Formula & Symmetry & System & Functional & Remark & Result \\
\hline
Fd-3m LaRh2(110) on R-3m RbTmS2(10-11) & - & - & r2SCAN+rVV10 with HSE06 band edges & this method failed a lab check: a barrier's change between two metals on one substrate; 4f levels left out & electron barrier height 0.43 eV; hole barrier height 2.75 eV \\
SbOF & Pna21 & - & rVV10 & - & lowest Γ-point phonon frequency excluding acoustic modes (imaginary reported as negative) 49.11 cm⁻¹ \\
Cd$_{4}$ZnHgS$_{4}$Se$_{2}$ & Cm & - & M08-SO & - & computed band gap E$_{g}$ 3.52 eV \\
La$_{6}$Au$_{2}$O & P2$_{1}$/c & - & DFT-r2SCAN & - & O 2p orbital occupancy per atom 4.8; E$_{F}$-referenced center of mass of the occupied O 2p partial DOS -5.11 eV \\
RbPb3Br7 & C2/m & - & r2SCAN+rVV10 & - & energy above the convex hull 50 meV per atom; cohesive energy 3.07 eV atom⁻¹; calculated density 5.68 g/cm^3; E$_{form}$ (SOC) -1.122 eV atom⁻¹ \\
CrMn3Ir12 & P4/mmm & - & DFT-r2SCAN & - & density of states at the Fermi level 0.82 per eV per atom \\
ordered Ba$_{0.5}$Sr$_{1.5}$Pd & C2/m & - & r2SCAN+rVV10 & - & Ba 5d PDOS at E$_{F}$ (states/eV/Ba atom) 0.49; Sr 4d PDOS at E$_{F}$ (states/eV/Sr atom) 0.42; Pd 4d PDOS at E$_{F}$ (states/eV/Pd atom) 0.063 \\
Na$_{2}$YIO$_{6}$ & P2$_{1}$/c & - & DFT-r2SCAN & - & energy above the convex hull 0.0 meV per atom; cohesive energy 4.30 eV atom⁻¹; calculated density 4.72 g/cm^3; E$_{form}$ (SOC) -1.832 eV atom⁻¹ \\
Tl3AsO4 & P63 & electrons & HSE06 with spin–orbit coupling & - & thermopower at 600 K for a doping level of 1e+18 cm⁻³ -639 μV K⁻¹; thermopower at 600 K for a doping level of 1e+19 cm⁻³ -444 μV K⁻¹; thermopower at 600 K for a doping level of 1e+20 cm⁻³ -267 μV K⁻¹; thermopower at 600 K for a doping level of 1e+21 cm⁻³ -108 μV K⁻¹ \\
NaI(100)/MnTe(10$\bar{1}$0) interface & - & - & r2SCAN+rVV10 & - & work of separation 0.165 J/m²; minimum distance across the interface d$_{min}$ 3.63 angstrom; potential step due to the interface dipole -0.0218 eV \\
AgZn$_{2}$GaSe$_{4}$ & I$\bar{4}$2m & - & DD-RSH-CAM with spin-orbit coupling & - & computed DD-RSH-CAM direct–fundamental gap difference E$_{g}$,dir − E$_{g}$ 0.00 eV \\
CaNi$_{2}$H$_{6}$ & P6/mmm & - & DFT-r2SCAN & - & CIELAB lightness 54; CIE a* 9; b* value 18; CIELAB chroma C* 20 \\